Task: estimate the r²SCAN+rVV10 result for P63/mmc BN(0001) on Fd-3m Ge(111).
Answer: work of interfacial separation 0.325 J/m2, closest atomic contact across the interface 3.18 Å and interfacial dipole -0.558 eV

Q: What does r²SCAN+rVV10 give for TaF₅ (space group Pnma, No. 62)?
A: The vibrational free energy at 50 K is 55 meV per atom, the vibrational free energy at 100 K is 51 meV per atom, the vibrational free energy at 200 K is 35 meV per atom, the vibrational free energy at 298 K is 11 meV per atom, the vibrational free energy at 600 K is -102 meV per atom and the vibrational free energy at 1000 K is -308 meV per atom.